Computed values

formula & symmetry & functional & remark & result \\
\hline
cubic zirconium pyrovanadate & Pa$\bar{3}$ & HSE06 & - & unit cell volume (Z = 4) 701.2 Å³; volume per atom 17.53 Å³ \\
tetragonal CuEuSF & P4/nmm & r²SCAN & - & conventional cell volume 130.7 Å³; number of formula units Z 2 \\
C9H18Cu2N7 & P-1 & r²SCAN+rVV10 & - & unit cell volume (72 atoms) 654.5 Å³ \\
hexagonal Sn$_{4}$Zr$_{5}$ & P6$_{3}$/mcm & r²SCAN & - & cell volume V 402.0 Å³; number of atoms in the cell 18 \\
rhombohedral ScAuSSe & R3m & SevenNet-l3i5 (machine-learned potential) & doubtful: it relaxed to a cell whose proportions differ from the given one's by over 8% & unit-cell volume (hexagonal axes, 12 atoms) 297.9 Å³; volume per atom 24.83 Å³ \\
orthorhombic Al$_{2}$Rh & Cmcm & HSE06 & - & cell volume V (Z = 4) 167.4 Å³ \\
monoclinic AlZnPS & Cm & PET-OMat-S (machine-learned potential) & - & conventional cell volume (Z = 2) 164.2 Å³ \\
trigonal In$_{2}$V$_{3}$HfC$_{2}$ & P3m1 & r²SCAN & - & unit cell volume 114.6 Å³; number of formula units Z 1 \\
scheelite SrWO4 & I41/a & PBE & - & volume of the conventional unit cell (24 atoms) 366.2 Å³ \\
GeBi2Se2Te2 & I-4m2 & PET-OMat-S (machine-learned potential) & - & conventional cell volume 442.6 Å³; number of atoms in the cell 14 \\
BaCN2 & R-3m & PBEsol0 & - & cell volume V (hexagonal axes, Z = 3) 238.1 Å³ \\
Ni3V2O8 & P-1 & PBEsol & - & volume of the unit cell 145.0 Å³; number of atoms in the cell 13 \\
hexagonal Au$_{2}$TaTi$_{2}$N$_{2}$ & P6$_{3}$/mmc & r²SCAN & - & unit cell volume 184.9 Å³; number of atoms in the cell 14; volume per atom 13.21 Å³ \\
cubic InMg$_{2}$Sr & F$\bar{4}$3m & PBEsol & - & unit-cell volume (16 atoms) 421.5 Å³ \\
cubic AgCuYCa & F$\bar{4}$3m & rev-vdW-DF2 & - & unit cell volume (16 atoms) 360.4 Å³ \\
orthorhombic ZnCrO$_{5}$As & Pnma & r²SCAN+U & - & unit-cell volume (32 atoms) 382.7 Å³; volume per atom 11.96 Å³ \\